Calculated properties

tetragonal ScInGa$_2$N$_4$ in I$\bar{4}$; DFT (PBEsol); lowest Γ-point phonon frequency excluding acoustic modes (imaginary reported as negative) 157.5 cm^-1; average high-frequency dielectric constant 6.696; polarization-averaged long-wavelength refractive index 2.588; refractive index difference n$_e$ − n$_o$ -0.041
rutile tin dioxide, uniaxial strain ε = +0.8% along [110]; AM05; lowest Γ-point phonon frequency excluding acoustic modes (imaginary reported as negative) 114.2 cm^-1
In2Ti2O7 in C2/m, -1% biaxial strain in the (001) plane; MACE-MPA-0 (machine-learned potential); lowest Γ-point phonon frequency excluding acoustic modes (imaginary reported as negative) 106.7 cm^-1
cubic HfIrSn in F$\bar{4}$3m; vdW-DF2; lowest Γ-point phonon frequency excluding acoustic modes (imaginary reported as negative) 119.8 cm^-1
hexagonal CuZnAs in P6$_3$mc, +2.4% isotropic strain within the (11$\bar{2}$0) plane; DFT (PBEsol); lowest Γ-point phonon frequency excluding acoustic modes (imaginary reported as negative) 31.51 cm^-1
LaSc2Br3At6 in Cm; HSE06+D3(BJ); lowest Γ-point phonon frequency excluding acoustic modes (imaginary reported as negative) 26.19 cm^-1
KNa2AuO2 in Pnnm; N12; lowest Γ-point phonon frequency excluding acoustic modes (imaginary reported as negative) 56.62 cm^-1
orthorhombic La$_2$RuC in Immm; DFT (PBEsol); lowest Γ-point phonon frequency excluding acoustic modes (imaginary reported as negative) 45.21 cm^-1
tetragonal TaNi$_4$ in I4/m; r2SCAN meta-GGA; lowest Γ-point phonon frequency excluding acoustic modes (imaginary reported as negative) 167.4 cm^-1
hexagonal Zr$_3$Cu$_2$AuAl$_3$ in P$\bar{6}$2m; PET-MAD-S 1.6 (machine-learned potential); lowest Γ-point phonon frequency excluding acoustic modes (imaginary reported as negative) 99.53 cm^-1
GeMg4O5 in I4/mmm; MACE-MPA-0 (machine-learned potential); lowest Γ-point phonon frequency excluding acoustic modes (imaginary reported as negative) -226.9 cm^-1
La4ZrN5 in I4/m; PET-OMAD-S (machine-learned potential); lowest Γ-point phonon frequency excluding acoustic modes (imaginary reported as negative) -210.9 cm^-1
rhombohedral Ta$_2$CSn in R$\bar{3}$m; DFT (PBEsol); lowest Γ-point phonon frequency excluding acoustic modes (imaginary reported as negative) 70.12 cm^-1
cubic NS$_2$ in Im$\bar{3}$; r2SCAN+D3(BJ); lowest Γ-point phonon frequency excluding acoustic modes (imaginary reported as negative) 41.37 cm^-1
rhombohedral In$_3$Ga$_3$AlP$_7$ in R3m; r2SCAN meta-GGA; lowest Γ-point phonon frequency excluding acoustic modes (imaginary reported as negative) 37.02 cm^-1; average lattice thermal conductivity at 300 K 33.35 W/(m K); lattice contribution to the thermal conductivity normal to the c axis at 300 K 38.25 W/(m K); c-axis κ$_{lat}$ at 300 K 23.55 W/(m K); Tr(κ$_L$)/3 at 300 K with zero isotopic mass variance 33.98 W/(m K)
cubic TaCoSn in F$\bar{4}$3m, cell parameters taken from VCoSn; DFT (PBEsol); lowest Γ-point phonon frequency excluding acoustic modes (imaginary reported as negative) 214.0 cm^-1
In3AlP4 in I-42m, on the lattice of In3AlAs4; r2SCAN meta-GGA; lowest Γ-point phonon frequency excluding acoustic modes (imaginary reported as negative) 82.03 cm^-1
tetragonal LaRhGe$_3$ in I4mm; PET-OMAD-S (machine-learned potential); lowest Γ-point phonon frequency excluding acoustic modes (imaginary reported as negative) 87.39 cm^-1
trigonal In$_3$Al$_3$Sb$_2$As$_4$ in P3m1, at a pressure of 4 GPa; HSE06 hybrid DFT; lowest Γ-point phonon frequency excluding acoustic modes (imaginary reported as negative) 29.77 cm^-1
orthorhombic GaAlPSb in Pmm2; DFT (PBEsol); lowest Γ-point phonon frequency excluding acoustic modes (imaginary reported as negative) 70.96 cm^-1; average lattice thermal conductivity at 300 K 24.63 W/(m K); Tr(κ$_L$)/3 at 300 K with zero isotopic mass variance 25.23 W/(m K)
rhombohedral Zr$_3$Si$_4$C$_7$ in R3m; r2SCAN meta-GGA; lowest Γ-point phonon frequency excluding acoustic modes (imaginary reported as negative) -43.83 cm^-1
trigonal Ca$_2$In$_2$S$_5$ in P$\bar{3}$m1, +0.8% isotropic strain within the (0001) plane; HSE06+D3; lowest Γ-point phonon frequency excluding acoustic modes (imaginary reported as negative) 25.03 cm^-1
Na2Rb2SSe in P4mm; DFT (PBEsol) (remark: doubtful: two programs disagree under PBEsol); lowest Γ-point phonon frequency excluding acoustic modes (imaginary reported as negative) -79.31 cm^-1
cubic Sc$_3$FeO in Pm$\bar{3}$m; BEEF-vdW; lowest Γ-point phonon frequency excluding acoustic modes (imaginary reported as negative) 112.9 cm^-1